| compound | space group | case | method | S (600 K, doping 1e+18 cm⁻³) [μV K⁻¹] | S (600 K, doping 1e+19 cm⁻³) [μV K⁻¹] | S (600 K, doping 1e+20 cm⁻³) [μV K⁻¹] | S (600 K, doping 1e+21 cm⁻³) [μV K⁻¹] |
|---|---|---|---|---|---|---|---|
| zinc selenate | #63 | holes | HSE06 + SOC | 730 | 532 | 336 | 157 |